La2PdAuZn4 (Amm2)
functional: r2SCAN meta-GGA
hull distance: 25 meV atom⁻¹
E_coh: 3.25 eV atom⁻¹
electronic density of states at the Fermi level N(EF): 0.50 per eV per atom
unrenormalized Sommerfeld coefficient γ0: 9.44 mJ/(mol K²)
mass density: 8.67 g/cm3
E_form (SOC): -0.597 eV atom⁻¹